{"compound": "Nb2S9", "space_group": "P-1", "method": "r²SCAN+rVV10", "ΔE_hull [meV/atom]": 26, "cohesive energy [eV atom⁻¹]": 4.43, "D_calc [g/cm^3]": 3.20}
{"compound": "AgGeO(AsO4)", "space_group": "C2/c", "method": "r2SCAN meta-GGA", "ΔE_hull [meV/atom]": 40, "cohesive energy [eV atom⁻¹]": 4.24, "D_calc [g/cm^3]": 6.04}
{"compound": "MnCaP2O7", "space_group": "P2_1/c", "method": "r²SCAN+U", "ΔE_hull [meV/atom]": 7, "D_calc [g/cm^3]": 3.26}
{"compound": "C6H18Cl2N2O2", "space_group": "P-1", "method": "r²SCAN+rVV10", "ΔE_hull [meV/atom]": 132, "cohesive energy [eV atom⁻¹]": 3.97, "D_calc [g/cm^3]": 1.43}